Calculated properties

ZrRhIrPt (space group Pmmm, no. 47) was studied in DFT (r2SCAN), where its single-crystal elastic constant C44 equals 172 GPa, its single-crystal elastic constant C55 equals 176 GPa and its single-crystal elastic constant C66 equals 177 GPa.
Within DFT (r2SCAN), DyPtSn (space group P-62m, no. 189) is found to have a L* (CIELAB colour) of 76, a colour parameter a* of 0.00, a CIELAB yellow-blue coordinate b* of 7 and a metric chroma C*ab of 7.